Calculated properties

| formula | symmetry | case | theory | remark | result |
|---|---|---|---|---|---|
| ordered SrTe₀.₂Se₀.₈ | I4/mmm, tetragonal | under 1 GPa | DFT (PBEsol) | - | minimum optical phonon frequency ω_min at the Γ point (imaginary modes negative) 36.99 cm-1 |
| Y₂OS₂ | P2₁/c, monoclinic | Cr_{Y} center, reduced coordinates (0.36, 0.55, 0.25), position 4e | r²SCAN with HSE06 band edges | further charges may be stable | unpaired electron count at charge +3 2; unpaired electron count at charge +2 3; unpaired electron count at charge 0 3; unpaired electron count at charge -1 4; unpaired electron count at charge -2 5 |